First-principles data

We ran r²SCAN+U on Rb2Cu3PdF12 (R-3m) and found that its calculated least direct gap is 2.38 eV. We ran r²SCAN and r²SCAN+rVV10 on GeO (Pca21) and found that its largest Pockels coefficient is 2.42 pm/V, its largest n3r is 27.7 pm/V and its largest n3r over the permittivity along the field is 2.36 pm/V. When the (001) surface of Fe3GaAl2 (Pmmm) is calculated with DFT (r2SCAN), the work function is 4.43 eV. We ran DFT (r2SCAN) on monoclinic Co₂PdPt₂ (C2/m, No. 12) and found that its states at Fermi level with spin-orbit coupling is 0.76 per eV per atom. When rhombohedral Y₂Mg₂Cu₁₅ (R3̄m, No. 166) is calculated with DFT (r2SCAN), the volume is 14.0 Å³/atom. When monoclinic B₂In₂PAs₃ (Cm, No. 8) is calculated with LAK (remark: doubtful: so small a gap may close between the k-points), the calculated band gap is 0.04 eV. When rhombohedral Ag₆MnF₁₂ (R3̄, No. 148) is calculated with r²SCAN+U, the resistivity times mean free path along worst axis is 137 ×10⁻¹⁶ Ω m² and the spin polarisation of current is 100 %. When CeCuS2 (P21/c) is calculated with DFT (r2SCAN), the bulk modulus is 74 GPa.